| compound | space group | functional | result |
|---|---|---|---|
| NdRu₂B₂ | Fddd, orthorhombic | PET-OMat, quasi-harmonic to first order (on a structure that the potential relaxed and DFT didn't) | αL (directional avg., 300 K, ML potential) 5.4 ppm/K; mean linear thermal expansion coefficient from 300 to 1000 K predicted by a machine-learning potential 6.4 ppm/K; a-axis CTE at room temperature (MLIP) -4.1 ppm/K; b-axis CTE at room temperature (ML potential) 13.2 ppm/K; thermal expansion coefficient along the c axis at room temperature from a machine-learned potential 7.2 ppm/K |
| DyB₃O₆ | P1, triclinic | a learned potential, quasi-harmonic to first order, on a structure that the potential relaxed and DFT didn't | αL (directional avg., 300 K, ML potential) 3.5 ppm/K; mean linear thermal expansion coefficient from 300 to 1000 K predicted by a machine-learning potential 5.1 ppm/K; MLIP-predicted mode-averaged Gruneisen parameter at room temperature 0.27; (∂P/∂T)_V at room temperature from a machine-learned interatomic potential 0.55 MPa/K |
| MnSiF₆ | P312, trigonal | PET-OMat, quasi-harmonic to first order (on a structure that the potential relaxed and DFT didn't) | αL (directional avg., 300 K, ML potential) 11.4 ppm/K; mean linear thermal expansion coefficient from 300 to 1000 K predicted by a machine-learning potential 13.2 ppm/K; MLIP-predicted mode-averaged Gruneisen parameter at room temperature 0.72; a-axis CTE at room temperature (MLIP) 14.9 ppm/K; b-axis CTE at room temperature (ML potential) 14.9 ppm/K; thermal expansion coefficient along the c axis at room temperature from a machine-learned potential 4.3 ppm/K |
| NiPd₂Zn₄Ga | I4/mcm, tetragonal | a learned potential, quasi-harmonic to first order, on a structure that the potential relaxed and DFT didn't | αL (directional avg., 300 K, ML potential) 15.1 ppm/K; MLIP-predicted mode-averaged Gruneisen parameter at room temperature 2.01; (∂P/∂T)_V at room temperature from a machine-learned interatomic potential 5.64 MPa/K; a-axis CTE at room temperature (MLIP) 10.9 ppm/K; b-axis CTE at room temperature (ML potential) 10.9 ppm/K; thermal expansion coefficient along the c axis at room temperature from a machine-learned potential 23.4 ppm/K |
| MgPd₆SnB | F4̄3m, cubic | a learned potential, quasi-harmonic to first order, on a structure that the potential relaxed and DFT didn't | αL (directional avg., 300 K, ML potential) 11.5 ppm/K; mean linear thermal expansion coefficient from 300 to 1000 K predicted by a machine-learning potential 12.1 ppm/K; MLIP-predicted mode-averaged Gruneisen parameter at room temperature 2.21; (∂P/∂T)_V at room temperature from a machine-learned interatomic potential 5.73 MPa/K; a-axis CTE at room temperature (MLIP) 11.5 ppm/K; b-axis CTE at room temperature (ML potential) 11.5 ppm/K |
| Ho2Yb7O10 | Cmcm | a learned potential, quasi-harmonic to first order, on a structure that the potential relaxed and DFT didn't | αL (directional avg., 300 K, ML potential) 11.9 ppm/K; mean linear thermal expansion coefficient from 300 to 1000 K predicted by a machine-learning potential 13.0 ppm/K; MLIP-predicted mode-averaged Gruneisen parameter at room temperature 1.55; (∂P/∂T)_V at room temperature from a machine-learned interatomic potential 3.98 MPa/K; a-axis CTE at room temperature (MLIP) 11.2 ppm/K; b-axis CTE at room temperature (ML potential) 11.8 ppm/K |
| Zr5BP3 | P63/mcm | a learned potential, quasi-harmonic to first order, on a structure that the potential relaxed and DFT didn't | αL (directional avg., 300 K, ML potential) 7.7 ppm/K; mean linear thermal expansion coefficient from 300 to 1000 K predicted by a machine-learning potential 8.4 ppm/K; MLIP-predicted mode-averaged Gruneisen parameter at room temperature 1.71; (∂P/∂T)_V at room temperature from a machine-learned interatomic potential 3.80 MPa/K; a-axis CTE at room temperature (MLIP) 5.9 ppm/K; b-axis CTE at room temperature (ML potential) 5.9 ppm/K |
| Ba₅Rh₆Sb₆ | Im3̄m, cubic | a learned potential, quasi-harmonic to first order, on a structure that the potential relaxed and DFT didn't | αL (directional avg., 300 K, ML potential) 11.3 ppm/K; mean linear thermal expansion coefficient from 300 to 1000 K predicted by a machine-learning potential 11.5 ppm/K; MLIP-predicted mode-averaged Gruneisen parameter at room temperature 1.62; (∂P/∂T)_V at room temperature from a machine-learned interatomic potential 2.60 MPa/K; a-axis CTE at room temperature (MLIP) 11.3 ppm/K; b-axis CTE at room temperature (ML potential) 11.3 ppm/K |